r2SCAN meta-GGA predicts that Ta6C3N (R3) has a CIELAB lightness L* of 78, an a* value of -1 and a b* coordinate in CIELAB colour space of 4. HSE06 hybrid DFT predicts that a P vacancy (V<sub>P</sub>) in monoclinic zinc diphosphide (Wyckoff 4e, x = 0.38, y = 0.57, z = 0.72) (remark: further charges may be stable) has a free-to-bound emission linewidth at 300 K (electron capture in charge state +1) of 0.20 eV. r2SCAN shifted to the HSE06 gap predicts that Cs<sub>2</sub>CdSnF<sub>6</sub> (P4/mmm) has a refractive index for 589 nm light polarised normal to the c axis of 1.79 and a refractive index along the c axis at 589 nm of 1.77. HSE06 hybrid DFT gives SiO2 (C2221) a theoretical band-gap energy of 7.48 eV. Experimentally, SiO2 (amorphous, fused silica) has a band gap of 9.0 eV (298 K). r2SCAN meta-GGA gives Nb<sub>3</sub>Co<sub>4</sub>B<sub>7</sub> (Cmcm) (remark: metallic, and in good metals electrons carry most of the heat) a Pugh's ratio B/G of 1.58, a longitudinal acoustic velocity of 8.48 km s⁻¹, a v<sub>t</sub> of 4.97 km s⁻¹, an average sound speed v<sub>avg</sub> of 5.51 km s⁻¹, a T<sub>Debye</sub> of 784 K and an amorphous limit of the lattice thermal conductivity of 2.3 W/m·K. r2SCAN meta-GGA gives LiTl<sub>2</sub>Np<sub>3</sub>O<sub>12</sub> (R-3m) a V<sub>zz</sub>(Li) of 0.029 ×10²¹ V/m², a Li-site field-gradient asymmetry parameter of 0.00, a size of the Li NMR quadrupolar coupling C<sub>Q</sub> of 0.028 MHz, a frequency of the uppermost Li NQR line of 0.014 MHz, a V<sub>zz</sub>(Tl) of 2.66 ×10²¹ V/m² and a Tl-site field-gradient asymmetry parameter of 0.00. r2SCAN meta-GGA predicts that AgPbPuO5 (C2/c) has a m<sub>e</sub>* (DOS) of 7.5 m0, an effective density of states in the conduction band at 300 K of 5.2e+20 cm^-3, an energy offset of the next same-spin conduction band of 0.03 eV, an effective hole mass of 3.1 m0, a hole density-of-states effective mass of 5.8 m0 and a N<sub>v</sub> at 300 K of 3.5e+20 cm^-3. HISS gives Mg4LaCd (P4/mmm) a bulk elastic modulus of 38 GPa.